Y2Pd12Ge7 (space group P-3) by PBEsol+DMFT at 600 K with a fixed double counting => smaller of the magnetic-ion shares of the valence and conduction band edge states in DMFT, taken as 0 when no gap exists or a wide band sets it 0.00 %
Ba4PdTaO8 (space group Cmmm) by r2SCAN meta-GGA (remark: elastically unstable) => crystal density 7.10 g/cm³
YSi2(10-11) [P6/mmm]/P(010) [Cmce] Schottky contact by r2SCAN+rVV10 with HSE06 band edges (remark: this method failed a lab check: a barrier's change between two metals on one substrate) => Schottky barrier to the conduction band 0.24 eV, Schottky barrier to the valence band 0.16 eV
Ti8Ga4CN3 (space group P-3m1) by r2SCAN meta-GGA => optical absorption per unit volume of a small spherical particle in water between 400 and 700 nm 14 μm²/μm³, optical absorption per unit volume of a small spherical particle in water between 700 and 1350 nm 5.2 μm²/μm³